Calculated properties

crystal; space group; system; method; electronic relative permittivity ε_el provided to AMSET
Ca3La7Ce3N13; R3; temperature: 600, bands: hse06, carriers: electrons, doping: 19; perturbation theory (r2SCAN); 9.0